According to PBEsol, CdBe4S5 (R3m) has a conventional cell volume (hexagonal axes, Z = 3) of 479.8 Å³. At the r2SCAN level, trigonal PdGeIrO6 (P-31c, No. 163) shows a volume of the conventional unit cell of 186.3 Å³ and a number of atoms in the cell of 18. At the rVV10 level, monoclinic HfZrPtTe6 (Cm, No. 8) shows a unit cell volume of 546.7 Å³ and a number of formula units Z of 2. At the r2SCAN level, orthorhombic Sr2CoIrIn4 (Amm2, No. 38) shows a volume of the conventional unit cell (16 atoms) of 381.9 Å³ and a volume per atom of 23.87 Å³. At the LDA level, cubic Sb (Fm-3m, No. 225) shows a cell volume V (4 atoms) of 105.5 Å³. According to r2SCAN, monoclinic Ag4Sn (C2/m, No. 12) has a cell volume V (10 atoms) of 184.8 Å³. According to PET-OMAD-S (machine-learned potential), tetragonal ordered InP0.8As0.2 (I-4m2, No. 119) has a unit cell volume (20 atoms) of 519.1 Å³. At the PBEsol level, monoclinic LaZn4Ga2 (P2/m, No. 10) shows a unit cell volume (Z = 1) of 122.7 Å³ and a volume per atom of 17.53 Å³. At the HSE06+D3 level, monoclinic GaOCl (P21/m, No. 11) (remark: doubtful: it relaxed to a cell whose proportions differ from the given one's by over 8%) shows a conventional cell volume (6 atoms) of 118.8 Å³. At the PBE+D3 level, RuSe2 (Pa-3) shows a unit-cell volume (12 atoms) of 209.3 Å³ and a volume per atom of 17.44 Å³. At the r2SCAN level, chalcopyrite AgAlS2 (I-42d) shows a volume of the unit cell (16 atoms) of 339.0 Å³. At the r2SCAN-L level, LiAu2Si (Fm-3m) shows a unit cell volume of 249.1 Å³ and a number of formula units Z of 4. According to LDA, hexagonal close-packed Ni has a cell volume V (2 atoms) of 20.16 Å³. At the PET-OMat-S (machine-learned potential) level, tetragonal Sc5Ru4Rh (P4/mmm, No. 123) shows a volume of the unit cell of 166.0 Å³ and a number of formula units Z of 1. At the r2SCAN+rVV10 level, Na2ZnSiTe4 (I-42m) shows a unit-cell volume (Z = 2) of 446.1 Å³. At the r2SCAN level, hexagonal Hf4BiAsP2 (P-6m2, No. 187) shows a volume of the unit cell (8 atoms) of 159.6 Å³ and a volume per atom of 19.95 Å³. At the PET-OMat-S (machine-learned potential) level, monoclinic RuPt4NiSi4 (Pm, No. 6) shows a volume of the conventional unit cell of 144.9 Å³, a number of formula units Z of 1 and a volume per atom of 14.49 Å³. According to rigid-ion Morse (force field), MgZn3O4 (Cm) has a volume of the unit cell (32 atoms) of 375.6 Å³. According to WC, monoclinic AgAuICl (Cm, No. 8) has a conventional cell volume (Z = 2) of 263.2 Å³ and a volume per atom of 32.90 Å³. According to rev-vdW-DF2, In3GaTe4 (Cm) has a cell volume V of 555.3 Å³ and a number of formula units Z of 2. According to r2SCAN, AlB2-type ZrB2 has a volume of the conventional unit cell of 30.87 Å³ and a number of formula units Z of 1. According to r2SCAN, Fe2Co4PdPt8Al (P4/mmm) has a cell volume (16 atoms) of 221.4 Å³. According to r2SCAN+rVV10, orthorhombic K3MoOHS4 (Pmn21, No. 31) has a unit cell volume of 482.6 Å³, a number of formula units Z of 2 and a volume per atom of 24.13 Å³. At the PET-MAD-S 1.6 (machine-learned potential) level, CsRbPbBrI3 (Imm2) shows a cell volume V of 705.7 Å³ and a number of formula units Z of 2.